Simulation summary

r²SCAN+rVV10 gives KCaDyCl6 (space group P-31c) a m_e* (DOS) of 6.4 m_0, a N_C (300 K) of 4.1e+20 cm⁻³, an energy offset of the second conduction band from the first of 0.00 eV, a hole effective mass of 4.9 m_0, a hole DOS mass m_dh of 11 m_0 and a N_v at room temperature of 9e+20 cm⁻³.

r2SCAN gives tetragonal NbPd6Te (space group P4/mmm, No. 123) an E_form of -0.3 eV atom⁻¹.

r2SCAN gives hexagonal Mo2GeB (space group P6_3/mmc, No. 194) an imaginary part of the interband dielectric function at 0.5 eV of 30, an imaginary part of the interband dielectric function at 0.75 eV of 19, an imaginary part of the interband dielectric function at 1 eV of 15, an imaginary part of the interband dielectric function at 1.25 eV of 21, an imaginary part of the interband dielectric function at 1.5 eV of 23 and an imaginary part of the interband dielectric function at 2 eV of 21.

r²SCAN+rVV10 with HSE06 band edges gives LaOF (001) with an InTe (100) overlayer (remark: this method failed a lab check: a barrier's change between two metals on one substrate) an n-type SBH of 3.48 eV and a p-type SBH of 2.91 eV.

PET-OMat-S (machine-learned potential) gives hexagonal Hf2Zr2C2SeS (space group P-6m2, No. 187) (P-6m2 ordering, 32% unlike pairs) a volume per atom of 16 Å^3/atom.

r²SCAN with HSE06 band edges gives Ni on Ta's site in Ta2Pd3Se8 (space group Pbam) (in the growth that favours it most) a defect formation energy ΔH_D,q (q = -1, E_F = E_V) of 2.71 eV, a defect formation energy ΔH_D,q (q = -2, E_F = E_V) of 3.98 eV and a defect formation energy ΔH_D,q (q = -3, E_F = E_V) of 5.42 eV.

r²SCAN+rVV10 gives a film of ZnSe (110) on Ga2AsP (100) [zincblende (110)] an interface separation work (W_sep) of 1.54 J/m², a shortest cross-interface distance d_min of 2.32 Å and a dipole at the interface of -0.06 eV.

r2SCAN gives tetragonal Ba2CuGa7 (space group P4mm, No. 99) (remark: metallic, and in good metals electrons carry most of the heat) a B/G of 1.70, a longitudinal speed of sound of 3.99 km s⁻¹, a transverse wave speed c_T of 2.29 km s⁻¹, a mean acoustic wave velocity of 2.54 km s⁻¹, a Debye temperature (Θ_D) of 271 K and a minimum lattice thermal conductivity of 0.61 W/mK.

Stillinger-Weber (force field) predicts that Hg2Zn3S5 (space group R3m) (-1% uniaxial strain along [11-20]) has a lowest zone-centre optic mode frequency (negative when imaginary) of 32.91 cm^-1.

r2SCAN predicts that orthorhombic YWN3 (space group Ama2, No. 40) has a P_sp of 7.5 μC cm⁻², a ferroelectric switching barrier (upper bound) of 20.0 meV atom⁻¹, a polar double-well depth (upper bound) of 8.5 meV atom⁻¹, an ideal polarisation reversal field (upper limit) of 100 MV/cm and a total-energy difference E(nonpolar reference) − E(polar) of 8.5 meV atom⁻¹.

r2SCAN predicts that hexagonal Ti4SnC2Bi (space group P-6m2, No. 187) has a volume per atom of 15 Å^3/atom.

r²SCAN+rVV10 gives triclinic C11H8Cl3HgN3O (space group P-1, No. 2) a principal EFG component V_zz at the O site of -15.4 ×10²¹ V/m², a magnitude of the O quadrupole coupling constant of 9.51 MHz and a highest NQR transition frequency for O of 2.84 MHz.

r2SCAN gives orthorhombic MgZn2BeO4 (space group Pmn2_1, No. 31) (temperature: 300) a maximum directional lattice thermal conductivity at room temperature from the Boltzmann transport equation with r2SCAN of 23.45 W/mK, a r2SCAN-BTE orientationally averaged lattice thermal conductivity at room temperature in the isotopically pure limit of 22.71 W/mK, a four-phonon (4ph) share of scattering among the phonons responsible for heat transport at room temperature from the Peierls–Boltzmann equation in r2SCAN of 5.0 %, a r2SCAN BTE mean free path Λ_50 at 50% thermal conductivity accumulation at room temperature of 134.2 nm, a lattice thermal conductivity along the a axis at room temperature from the Boltzmann transport equation with r2SCAN of 23.45 W/mK and a BTE-calculated b-direction phonon thermal conductivity κ_ph at room temperature in r2SCAN of 18.95 W/mK.

r²SCAN + spin-orbit coupling predicts that tetragonal RaNH (space group I4mm, No. 107) has a r2SCAN-calculated gap including spin-orbit effects of 1.17 eV.

r2SCAN gives ZnMoN2 (space group P63mc) a theoretical smallest direct gap of 1.47 eV and a theoretical energy gap including spin-orbit interaction of 0.06 eV.

HSE06 predicts that a Ni-on-Li substitution in monoclinic Li3SbO4 (space group P2/c, No. 13) (site multiplicity 2, Wyckoff letter e, coordinates 0 0.65 0.25) has a (2+/1+) defect level above the top of the valence band of 0.78 eV, a (2+/1+) defect level below the bottom of the conduction band of 4.37 eV, a (1+/0) defect level above the top of the valence band of 4.96 eV and a (1+/0) defect level below the bottom of the conduction band of 0.18 eV.

r2SCAN gives trigonal MnCoZn (space group P3m1, No. 156) a plasma frequency of 5.97 eV, a Fermi velocity v_F (rms) of 5.07 ×10⁵ m/s, a ρ·λ of 10.1 ×10⁻¹⁶ Ω m², an ω_p,min of 5.04 eV, a largest principal plasma frequency of 6.38 eV and a figure of merit ρλ along the optimal transport axis of 9.04 ×10⁻¹⁶ Ω m².

r2SCAN predicts that orthorhombic Rh3In2Ga (space group Cmmm, No. 65) has an elastic stiffness constant C11 of 265 GPa, an elastic stiffness constant C12 of 121 GPa, an elastic stiffness constant C13 of 162 GPa, an elastic stiffness constant C22 of 267 GPa, an elastic stiffness constant C23 of 157 GPa and an elastic stiffness constant C33 of 215 GPa.

r2SCAN gives rhombohedral GaAl6P7 (space group R3m, No. 160) a m_e* of 0.33 m_0.

PBEsol gives RbVBr6 (space group F-43m) (+4.5% uniaxial strain along [001], other dimensions held) a theoretical band gap of 0.2 eV.

HSE06 + spin-orbit coupling gives electrons in PbNb3S6 (space group P63/mcm) a thermoelectric power at 600 K and a carrier density of 1e+18 cm⁻³ of 23 μV/K, a thermoelectric power at 600 K and a carrier density of 1e+19 cm⁻³ of 23 μV/K, a thermoelectric power at 600 K and a carrier density of 1e+20 cm⁻³ of 24 μV/K and a thermoelectric power at 600 K and a carrier density of 1e+21 cm⁻³ of 32 μV/K.

r²SCAN+rVV10 gives rhombohedral Rb4Y3PaS8 (space group R-3m, No. 166) a magnetic moment of 0.1 μB per atom.

r²SCAN+rVV10 with HSE06 band edges gives La on Sr's site in SrCaMgSbAs (space group Cmc21) (in the growth that favours it most) a midgap formation energy of 0.22 eV.

r2SCAN predicts that the (101) face of orthorhombic BaSO4 (space group Pnma, No. 62) (Ba-terminated, with 2 O beneath, from the bulk band edges) has a surface ionisation energy of 5.8 eV.